DFT results

At the r2SCAN meta-GGA level, rhombohedral RbOsF6 [R-3, no. 148] shows a minimum osmium–fluorine bond distance d_min of 1.89 Å and a minimum rubidium–fluorine bond distance d_min of 2.95 Å.
At the r²SCAN+rVV10 level, rhombohedral Pa2O2Se2S [R-3m, no. 166] shows a minimum protactinium–oxygen bond distance d_min of 2.22 Å, a minimum protactinium–selenium bond distance d_min of 2.88 Å and a minimum oxygen–sulfur bond distance d_min of 2.94 Å.
According to r²SCAN+rVV10, monoclinic KHBr [C2/m, no. 12] has a smallest hydrogen–hydrogen separation d_min of 0.75 Å, a minimum hydrogen–bromine bond distance d_min of 2.94 Å and a minimum potassium–hydrogen bond distance d_min of 3.02 Å.
At the r2SCAN meta-GGA level, margarosanite (Ca2PbSi3O9) shows a minimum silicon–oxygen bond distance d_min of 1.60 Å, a minimum calcium–oxygen bond distance d_min of 2.30 Å and a minimum lead–oxygen bond distance d_min of 2.30 Å.
According to r²SCAN+rVV10, triclinic C8H8AgN3O3 [P-1, no. 2] has a minimum oxygen–hydrogen bond distance d_min of 0.98 Å, a minimum carbon–hydrogen bond distance d_min of 1.08 Å, a minimum carbon–oxygen bond distance d_min of 1.25 Å, a smallest nitrogen–nitrogen separation d_min of 1.31 Å, a minimum carbon–nitrogen bond distance d_min of 1.36 Å and a minimum silver–nitrogen bond distance d_min of 2.19 Å.
According to r2SCAN meta-GGA, Fe5Ni3 [Fmmm] has a smallest iron–iron separation d_min of 2.49 Å, a minimum iron–nickel bond distance d_min of 2.49 Å and a smallest nickel–nickel separation d_min of 2.49 Å.
At the r²SCAN+rVV10 level, hexagonal FrAs4O6Br [P6/mmm, no. 191] shows a minimum arsenic–oxygen bond distance d_min of 1.81 Å, a minimum francium–oxygen bond distance d_min of 3.33 Å and a minimum arsenic–bromine bond distance d_min of 3.56 Å.
At the r2SCAN meta-GGA level, monoclinic Na3Y2MnS6 [C2/m, no. 12] shows a minimum manganese–sulfur bond distance d_min of 2.41 Å, a minimum yttrium–sulfur bond distance d_min of 2.70 Å and a minimum sodium–sulfur bond distance d_min of 2.82 Å.